Computed values

r2SCAN+rVV10 gives MnZnBaSe<sub>3</sub> (space group Cmcm) (at T = 300 K) an intragrain lattice thermal conductivity along a for a grain size of 100 nm of 1.5 W/m·K, a grain-interior phonon thermal conductivity parallel to b at 100 nm grain size of 0.79 W/m·K and a κ<sub>L</sub> along c in a single 100 nm grain of 0.75 W/m·K.
DFT (r2SCAN) predicts that Ga<sub>4</sub>AuPd (space group P4/mmm) has a stiffness coefficient c<sub>11</sub> of 123 GPa, a stiffness coefficient c<sub>12</sub> of 73.3 GPa, a stiffness coefficient c<sub>13</sub> of 88.1 GPa, a stiffness coefficient c<sub>33</sub> of 113 GPa, a stiffness coefficient c<sub>44</sub> of 26.8 GPa and a stiffness coefficient c<sub>66</sub> of 12.5 GPa.
DFT (r2SCAN) predicts that TaNi8 (space group I4/mmm) has a shear elastic modulus of 95.6 GPa, a modulus of elasticity of 252 GPa, a Poisson's ratio of 0.32, a ρ of 10.8 g cm⁻³, a bulk modulus of 228 GPa and a universal anisotropy index (5G_V/G<sub>R</sub> + K<sub>V</sub>/K<sub>R</sub> − 6) of 0.95.
r2SCAN+rVV10 predicts that VPd<sub>3</sub>Te<sub>8</sub> (space group C2/m) has a N(E<sub>F</sub>) including spin-orbit coupling of 0.46 per eV per atom.
DFT (r2SCAN) predicts that SnCu<sub>2</sub>Y<sub>2</sub> (space group P4/mbm) has a CIE L* of 76, a CIE a* of 1, a color parameter b* of 2 and a colour coordinate C* (CIELAB) of 2.
hybrid DFT (HSE06) predicts that Sr2Y2Cu2SeSTe4 (space group Amm2) has a computed energy gap of 1.36 eV.
DFT (r2SCAN) gives MgLa<sub>4</sub> (space group I4/mmm) a Mg atomic magnetic moment μ(Mg) of -0.12 Bohr magnetons.
DFT (r2SCAN) predicts that ZrBiS<sub>2</sub> (space group C2/c) has a mean atomic volume of 24.6 Å³/atom.
r2SCAN+U predicts that K<sub>2</sub>FeP<sub>2</sub>O<sub>8</sub> (space group P-3) has an O 2p electron count per atom (filled states) of 5.0 and a VBM-referenced center of mass of the occupied O 2p partial DOS of -2.56 eV.
DFT (r2SCAN) predicts that a neutral Fe monovacancy in L21 MnFe<sub>2</sub>Si (Fe-rich limit) has a formation energy before relaxation of 1.22 eV and a ΔM<sub>tot</sub> of 0.3 Bohr magnetons.
r2SCAN+U predicts that VTi<sub>2</sub>MgO<sub>6</sub> (space group R3) (at T = 300 K) has a median mean free path of heat carriers of 37 nm, a median v<sub>g</sub> of heat-carrying phonons of 4.4 km s⁻¹ and a median relaxation time of heat-carrying phonons of 7.0 ps.
PET-MAD-S 1.6+D3(BJ) (machine-learned potential) predicts that a 2D form of Sn<sub>4</sub>HfSSe<sub>9</sub> (space group Cm) (1-layer) has a cleaving energy of 0.30 J m-2.
hybrid DFT (HSE06) gives BaAu2F8 (space group I422) a computed direct gap E<sub>g</sub>^dir of 4.59 eV, a bandgap calculated with spin–orbit coupling (SOC) of 4.45 eV and a computed direct gap E<sub>g</sub>,dir with spin-orbit coupling included of 4.49 eV.
DFT (r2SCAN) predicts that the amorphous HfSiO<sub>4</sub>–crystalline W<sub>3</sub>Nb interface, with 2 interfacial O atoms per nm² (remark: a learned potential made the glass) has a workfunction of the detached gate metal of 4.735 eV and a W<sub>sep</sub> (unrelaxed) of 1.714 J m-2.
EAM (force field) predicts that AlNi<sub>3</sub>Ta<sub>2</sub> (space group P6<sub>3</sub>/mmc) (remark: without LO-TO splitting) has an ω<sub>max</sub>(Γ) of 411 cm^-1.
MACE-MPA-0 (machine-learned potential) gives CoCu<sub>4</sub>Si<sub>2</sub>S<sub>7</sub> (space group C2) (remark: not the ground state) a G<sub>VRH</sub> of 30.51 GPa, a VRH-averaged elastic modulus E of 80.36 GPa, a Poisson's ratio (Hill) of 0.317, a v<sub>L</sub> (polycrystal) of 5.356 km s⁻¹, a polycrystalline transverse sound velocity of 2.773 km s⁻¹ and a Debye temperature (elastic) of 354.3 K.